Simulation summary

Compound & Space group & Theory & Result \\
\hline
Fe3AlO6 & Pna21 & r2SCAN & volume of the unit cell (Z = 4) 404.8 Å³ \\
Li3Cu3MnO8 & R-3m & r2SCAN & unit-cell volume (hexagonal axes) 411.8 Å³; number of atoms in the cell 45; volume per atom 9.150 Å³ \\
CrPAs & C2/m & PBE & volume of the unit cell 168.1 Å³; number of formula units Z 4 \\
W5CuC4 & P-6m2 & r2SCAN & unit-cell volume (Z = 1) 113.5 Å³ \\
Mg4ZnO5 & R-3m & HSE06 & unit cell volume (hexagonal axes) 281.1 Å³; number of atoms in the cell 30 \\
Lu3Sb2S & P-3m1 & r2SCAN & unit cell volume 149.9 Å³; number of atoms in the cell 6 \\
LiAsO3 & C2/c & r2SCAN & unit cell volume (40 atoms) 464.0 Å³; volume per atom 11.60 Å³ \\
HgInNO & Pmc21 & PBEsol & unit cell volume 131.8 Å³; number of formula units Z 2 \\